Sn₂O₃ (tin sesquioxide) (P2₁/c, No. 14); optB86b-vdW; barrier to sliding 9.91 meV/Å²
Cr4 F2 O5 (C222₁, No. 20); r2SCAN+U+rVV10; barrier to sliding 1.56 meV/Å²
MoTeSe (P321); rev-vdW-DF2; barrier to sliding 0.21 meV/Å²; barrier to sliding, at the harder gap if there are two 0.35 meV/Å²
beta′-arsenic telluride; r2SCAN+D4; barrier to sliding 1.93 meV/Å²; barrier to sliding, at the harder gap if there are two 1.93 meV/Å²
UBr3F (C2/m); r2SCAN+rVV10; barrier to sliding 5.79 meV/Å²; barrier to sliding, at the harder gap if there are two 5.79 meV/Å²
Ge1 Te2 Zr2 (P3̄c1, No. 165); r2SCAN+D4; barrier to sliding 0.25 meV/Å²; barrier to sliding, at the harder gap if there are two 0.25 meV/Å²
B1 Mn1 Y1 (P4/nmm, No. 129); r2SCAN+rVV10; barrier to sliding 22.36 meV/Å²; barrier to sliding, at the harder gap if there are two 22.36 meV/Å²
BiSeI (bismuth selenoiodide) (P321, No. 150); rev-vdW-DF2; barrier to sliding 0.33 meV/Å²; barrier to sliding, at the harder gap if there are two 0.66 meV/Å²
4Hb-TaSe2 (P63/mmc); r2SCAN+rVV10; barrier to sliding 2.35 meV/Å²; barrier to sliding, at the harder gap if there are two 2.35 meV/Å²
Nb2 Pd1 Se6 (C2/m, No. 12); r2SCAN+rVV10; barrier to sliding 5.07 meV/Å²; barrier to sliding, at the harder gap if there are two 5.07 meV/Å²
Ca₂N (dicalcium nitride) (R3̄m, No. 166); rev-vdW-DF2; barrier to sliding 0.98 meV/Å²; barrier to sliding, at the harder gap if there are two 0.98 meV/Å²
SiS (silicon monosulfide) (Cmc2₁, No. 36); r2SCAN+D4; barrier to sliding 3.94 meV/Å²
Pt1 Se6 Ta2 (Cc, No. 9); r2SCAN+rVV10; barrier to sliding 0.71 meV/Å²; barrier to sliding, at the harder gap if there are two 0.71 meV/Å²
TaS₂ (tantalum disulfide) (Ama2, No. 40); r2SCAN+rVV10; barrier to sliding 0.24 meV/Å²; barrier to sliding, at the harder gap if there are two 0.24 meV/Å²